wurtzite magnesium oxide | DFT-PBE | unit cell volume: 48.73 Å³ | number of formula units Z: 2 | volume per atom: 12.18 Å³
NaBaHgSb (space group F4̄3m) | DFT-r2SCAN | unit cell volume: 522.8 Å³ | number of atoms in the cell: 16 | volume per atom: 32.68 Å³
gallium oxybromide (space group Pmmn) | r2SCAN+rVV10+SOC | unit cell volume (6 atoms): 105.1 Å³
Sc₃RhCo₂ (space group P4/mmm) | MACE-MPA-0 (machine-learned potential) | unit cell volume (6 atoms): 94.76 Å³
Ga3Bi5 (space group P21/m) | r2SCAN+rVV10 | unit cell volume (16 atoms): 465.3 Å³ | volume per atom: 29.08 Å³
Tl₂Ti₂O₇ (space group Fd3̄m) | DFT-r2SCAN | unit cell volume (88 atoms): 1041 Å³
Eu3Rh2Si2 (space group Pbcm) | PBE+U | unit cell volume (Z = 4): 646.0 Å³
Zr₃B₂ (space group P4/mbm) | DFT-HSE06 | unit cell volume (Z = 2): 150.7 Å³
Cu₂HgIn₂S₅ (space group Cm) | DFT-r2SCAN | unit cell volume: 442.6 Å³ | number of atoms in the cell: 20
Ga₃AlN₄ (space group Pmn2₁) | DFT-r2SCAN | unit cell volume (16 atoms): 178.1 Å³ | volume per atom: 11.13 Å³
CoGaGe (space group Pnma) | MACE-MPA-0 (machine-learned potential) | unit cell volume: 177.4 Å³ | number of formula units Z: 4
Li₃PaSn₂Se₆ (space group C2/m) | DFT-r2SCAN | unit cell volume (Z = 2): 584.6 Å³ | volume per atom: 24.36 Å³
ZnSnAsSb (space group Cc) | DFT-r2SCAN | unit cell volume: 452.2 Å³ | number of formula units Z: 4 | volume per atom: 28.26 Å³
Sr₆PdAg₂ (space group P2₁/c) | DFT-r2SCAN | unit cell volume (Z = 2): 706.5 Å³
LaAu₂Al₅ (space group Immm) | DFT-r2SCAN | unit cell volume: 308.5 Å³ | number of atoms in the cell: 16
ZrPt₂S₃Se₃ (space group P3m1) | r2SCAN+D3(BJ) | unit cell volume: 191.9 Å³ | number of formula units Z: 1
UAgAl (space group P6₃/mmc) | SCAN+rVV10 | unit cell volume: 114.1 Å³ | number of formula units Z: 2 | volume per atom: 19.02 Å³
Ba2Nb2O7 (space group Imma) | r2SCAN+rVV10 | unit cell volume (44 atoms): 648.6 Å³
Ca₁₀SeSTe₈ (space group C222) | DFT-PBEsol | unit cell volume: 1424 Å³ | number of formula units Z: 2
KB₁₈N₁₈(N₃) (space group Pm) | r2SCAN+rVV10 | unit cell volume (40 atoms): 408.8 Å³ | volume per atom: 10.22 Å³
YZnPb (space group Imma) | PET-OMat-S (machine-learned potential) | unit cell volume: 293.5 Å³ | number of formula units Z: 4
NaLiTe (space group Pnma) | r2SCAN+SOC | unit cell volume (Z = 4): 294.2 Å³
TiGeO4 (space group Pmn21) | CHGNet 0.3.0 (machine-learned potential) | unit cell volume (12 atoms): 122.7 Å³
SrY₃Te₄ (space group R3̄m) | r2SCAN+rVV10 | unit cell volume (hexagonal axes, Z = 3): 736.1 Å³
LiAcMo3O8 (space group P3m1) | r2SCAN+U | unit cell volume: 165.9 Å³ | number of formula units Z: 1 | volume per atom: 12.76 Å³
yttrium aluminum garnet (YAG) | DFT-r2SCAN | unit cell volume: 1733 Å³ | number of atoms in the cell: 160
Sc₂Ru₆B (space group Fm3̄m) | DFT-PBEsol | unit cell volume: 500.9 Å³ | number of formula units Z: 4 | volume per atom: 13.92 Å³
K₇Fe₂F₁₁ (space group Cmmm) | r2SCAN+U | unit cell volume (Z = 2): 700.4 Å³
Fe₃CoS₄ (space group I4̄2m) | r2SCAN+D3(BJ) | unit cell volume (16 atoms): 250.0 Å³ | volume per atom: 15.63 Å³
Ga₂PAs (space group Cm) | PET-OMat-S (machine-learned potential) | unit cell volume: 356.4 Å³ | number of atoms in the cell: 16
keatite (silica) (space group P4₃2₁2) | DFT-r2SCAN | unit cell volume: 489.6 Å³ | number of formula units Z: 12
Zn₂SnSe₄ (space group I4̄2m) | DFT-r2SCAN | unit cell volume (Z = 2): 361.6 Å³